NaLiB2N2H10 (P-1), point defect O(N), Wyckoff position 2i (0.49, 0.22, 0.12), chemical potentials set by the decomposition products by r2SCAN with HSE06 band edges → formation energy in the +1 charge state with the Fermi level at the valence band maximum -0.26 eV, formation energy in the 0 charge state with the Fermi level at the valence band maximum 3.48 eV, formation energy in the -1 charge state with the Fermi level at the valence band maximum 5.45 eV
BiIn2SbTe6 (Cm), neutral Te-on-In antisite (site 2 of 2), 30-atom cell by HSE06+D3(BJ) → calculated largest spacing between adjacent energy levels near the Fermi level 0.327 eV, calculated highest occupied to lowest unoccupied eigenvalue gap 0.000 eV
amorphous Zn71Ga15In14 oxide by r2SCAN+rVV10 (remark: a learned potential made the glass) → clamped-ion relative permittivity 4.19, ε(0) 13.6
HfZr2Rh (P4/mmm) by r²SCAN → unscreened Drude plasma energy 4.15 eV, minimum Drude plasma frequency over polarization directions 3.78 eV, lowest volume plasmon energy Ep 12.94 eV, quasi-static Q_LSPR (−ε1/ε2) at 633 nm 0.13, solar absorptivity of the opaque material 38 %, T_vis of a 10 nm film 20 %
monolayer arsenene on Ir(110) by r2SCAN+rVV10 (remark: the sheet didn't stay whole) → unrelaxed interfacial cleavage energy 3.005 J/m², out-of-plane spacing between the 2D layer and the electrode 2.011 angstrom, contact work function 4.909 eV
K2CaSnSe4 (I-42m) by r2SCAN+rVV10 → E_form -1.34 eV/atom
PoGa2S4 (I4/m), under biaxial strain of +2.4% in the (001) plane by r²SCAN → lowest ω_opt(Γ) (< 0 if imaginary) 90.11 cm-1, ⟨ε∞⟩ 6.322, directionally averaged long-wavelength refractive index 2.514, optical birefringence (extraordinary minus ordinary) -0.379
monolayer HfSe3 stacked on monolayer In2Se3-oct by r2SCAN+rVV10 with HSE06 band edges (remark: unreliable, as it has next to no gap; this method failed a lab check: barrier for holes) → valence band offset (In2Se3-oct relative to HfSe3) -0.972 eV
AgPdF6 (P-1), Ag–Pd exchange defect, charge: 0 by r²SCAN → close anti-site pair energy 1.40 eV
CdAlCl4 (P-1) by r2SCAN+rVV10 → C24 -0.4 GPa, C25 1.6 GPa, C26 0.0 GPa, C34 -0.2 GPa, C35 -0.6 GPa, C36 -0.1 GPa
shandite-type Ni3Tl2S2 by r²SCAN → magnetic polarization J 0.038 T, spin polarization P at the Fermi energy -2 %
Ru4CN2O (P2/m) by r²SCAN → N(E) within ~0.2 eV of EF 0.897 states/eV per atom